Computed values

Crystal & Symmetry & experiment & Theory & Result \\
\hline
La2PdPt3Si4 & No. 115 & - & r²SCAN & convex hull distance ΔE_hull 0.0 meV/atom; atomisation energy per atom 5.92 eV per atom; DOS at EF 0.49 per eV per atom; unrenormalized Sommerfeld coefficient γ0 11.5 mJ/(mol K²); density 9.82 g/cm^3; DFT+SOC formation energy -1.149 eV per atom \\
SrPdPtSn & No. 160 & - & r²SCAN & convex hull distance ΔE_hull 42 meV/atom; atomisation energy per atom 4.49 eV per atom; DOS at EF 0.46 per eV per atom; unrenormalized Sommerfeld coefficient γ0 4.28 mJ/(mol K²); density 8.78 g/cm^3; DFT+SOC formation energy -0.760 eV per atom \\
Sc2Ni17C3 & No. 166 & - & r²SCAN & convex hull distance ΔE_hull 82 meV/atom; atomisation energy per atom 5.07 eV per atom; DOS at EF 0.77 per eV per atom; unrenormalized Sommerfeld coefficient γ0 39.8 mJ/(mol K²); density 7.65 g/cm^3 \\
Mg2Ni3Zn & No. 194 & - & r²SCAN & convex hull distance ΔE_hull 1 meV/atom; atomisation energy per atom 3.35 eV per atom; DOS at EF 0.69 per eV per atom; unrenormalized Sommerfeld coefficient γ0 9.72 mJ/(mol K²); density 5.99 g/cm^3 \\
ScHfAg4 & No. 123 & - & r²SCAN & convex hull distance ΔE_hull 37 meV/atom; atomisation energy per atom 3.80 eV per atom; DOS at EF 0.27 per eV per atom; unrenormalized Sommerfeld coefficient γ0 3.84 mJ/(mol K²); density 9.82 g/cm^3; DFT+SOC formation energy -0.153 eV per atom \\
LaCo2SiP & No. 107 & - & r²SCAN & convex hull distance ΔE_hull 83 meV/atom; atomisation energy per atom 5.13 eV per atom; DOS at EF 0.49 per eV per atom; unrenormalized Sommerfeld coefficient γ0 5.80 mJ/(mol K²); density 6.65 g/cm^3 \\
Ca2Pd4GaSn3 & No. 115 & - & r²SCAN & convex hull distance ΔE_hull 41 meV/atom; atomisation energy per atom 4.02 eV per atom; DOS at EF 0.51 per eV per atom; unrenormalized Sommerfeld coefficient γ0 12.0 mJ/(mol K²); density 7.22 g/cm^3; DFT+SOC formation energy -0.696 eV per atom \\
NiPd14Ga & No. 38 & - & r²SCAN & convex hull distance ΔE_hull 36 meV/atom; atomisation energy per atom 4.16 eV per atom; DOS at EF 1.08 per eV per atom; unrenormalized Sommerfeld coefficient γ0 40.8 mJ/(mol K²); density 11.43 g/cm^3 \\
Ti4Nb3 & No. 11 & - & r²SCAN & convex hull distance ΔE_hull 53 meV/atom; atomisation energy per atom 5.38 eV per atom; DOS at EF 1.26 per eV per atom; unrenormalized Sommerfeld coefficient γ0 20.79 mJ/(mol K²); density 6.32 g/cm^3 \\
Y6Ge2AsS3 & No. 12 & - & r²SCAN & convex hull distance ΔE_hull 16 meV/atom; atomisation energy per atom 5.52 eV per atom; DOS at EF 0.17 per eV per atom; unrenormalized Sommerfeld coefficient γ0 4.9 mJ/(mol K²); density 5.02 g/cm^3 \\
MgCoRu2C & No. 123 & - & r²SCAN & convex hull distance ΔE_hull 92 meV/atom; atomisation energy per atom 5.28 eV per atom; DOS at EF 0.70 per eV per atom; unrenormalized Sommerfeld coefficient γ0 8.20 mJ/(mol K²); density 7.97 g/cm^3 \\
Nb5Pt4Au & No. 123 & - & r²SCAN & convex hull distance ΔE_hull 11 meV/atom; atomisation energy per atom 6.42 eV per atom; DOS at EF 0.58 per eV per atom; unrenormalized Sommerfeld coefficient γ0 13.6 mJ/(mol K²); density 14.61 g/cm^3; DFT+SOC formation energy -0.597 eV per atom \\
Mg2ZrZn6 & P6/mmm & - & r²SCAN & convex hull distance ΔE_hull 83 meV/atom; atomisation energy per atom 2.16 eV per atom; DOS at EF 0.48 per eV per atom; unrenormalized Sommerfeld coefficient γ0 10.17 mJ/(mol K²); density 5.90 g/cm^3 \\
AgSbSe2 & No. 166 & density 6.6 g/cm³ (rhombohedral); AgSbSe2 (Fm-3m): formation enthalpy -91 kJ/mol (298 K, EMF) & r²SCAN & convex hull distance ΔE_hull 31 meV/atom; atomisation energy per atom 2.83 eV per atom; DOS at EF 0.009 per eV per atom; unrenormalized Sommerfeld coefficient γ0 0.08 mJ/(mol K²); density 6.75 g/cm^3; DFT+SOC formation energy -0.203 eV per atom \\
Sc6MnRu5 & Immm & - & r²SCAN & convex hull distance ΔE_hull 0.0 meV/atom; atomisation energy per atom 5.44 eV per atom; DOS at EF 0.61 per eV per atom; unrenormalized Sommerfeld coefficient γ0 17.2 mJ/(mol K²); density 6.89 g/cm^3 \\
Au4Zn8Ga & Pmm2 & - & r²SCAN & convex hull distance ΔE_hull 105 meV/atom; atomisation energy per atom 2.27 eV per atom; DOS at EF 0.26 per eV per atom; unrenormalized Sommerfeld coefficient γ0 8.1 mJ/(mol K²); density 10.59 g/cm^3; DFT+SOC formation energy -0.100 eV per atom \\
Pd13Tl9 & No. 164 & - & r²SCAN & convex hull distance ΔE_hull 21 meV/atom; atomisation energy per atom 3.52 eV per atom; DOS at EF 0.30 per eV per atom; unrenormalized Sommerfeld coefficient γ0 15.4 mJ/(mol K²); density 13.18 g/cm^3; DFT+SOC formation energy -0.255 eV per atom \\
Sc6Ru5Ir & No. 71 & - & r²SCAN & convex hull distance ΔE_hull 0.0 meV/atom; atomisation energy per atom 5.90 eV per atom; DOS at EF 0.62 per eV per atom; unrenormalized Sommerfeld coefficient γ0 17.4 mJ/(mol K²); density 8.21 g/cm^3; DFT+SOC formation energy -0.667 eV per atom \\
FeAsS & No. 31 & FeAsS (arsenopyrite, P21/c): density 6.1 g/cm³ & r²SCAN & convex hull distance ΔE_hull 15 meV/atom; atomisation energy per atom 3.85 eV per atom; DOS at EF 0.09 per eV per atom; unrenormalized Sommerfeld coefficient γ0 0.60 mJ/(mol K²); density 6.12 g/cm^3 \\
Sc2Rh4Pd2B & I4/mmm & - & r²SCAN & convex hull distance ΔE_hull 23 meV/atom; atomisation energy per atom 5.71 eV per atom; DOS at EF 0.72 per eV per atom; unrenormalized Sommerfeld coefficient γ0 15.21 mJ/(mol K²); density 9.34 g/cm^3 \\
Sc3TaNb2C6 & C2/m & - & r²SCAN & convex hull distance ΔE_hull 1 meV/atom; atomisation energy per atom 7.32 eV per atom; DOS at EF 0.13 per eV per atom; unrenormalized Sommerfeld coefficient γ0 3.6 mJ/(mol K²); density 6.76 g/cm^3; DFT+SOC formation energy -0.773 eV per atom \\
ZrTa2Sn & No. 63 & - & r²SCAN & convex hull distance ΔE_hull 56 meV/atom; atomisation energy per atom 6.49 eV per atom; DOS at EF 0.59 per eV per atom; unrenormalized Sommerfeld coefficient γ0 5.56 mJ/(mol K²); density 11.6 g/cm^3; DFT+SOC formation energy -0.277 eV per atom \\
Mn3N2 & R-3c & - & r²SCAN & convex hull distance ΔE_hull 115 meV/atom; atomisation energy per atom 4.32 eV per atom; DOS at EF 0.27 per eV per atom; unrenormalized Sommerfeld coefficient γ0 3.20 mJ/(mol K²); density 5.96 g/cm^3 \\
Ba2MgAu3Sn4 & No. 115 & - & r²SCAN & convex hull distance ΔE_hull 28 meV/atom; atomisation energy per atom 3.54 eV per atom; DOS at EF 0.35 per eV per atom; unrenormalized Sommerfeld coefficient γ0 8.3 mJ/(mol K²); density 8.48 g/cm^3; DFT+SOC formation energy -0.643 eV per atom \\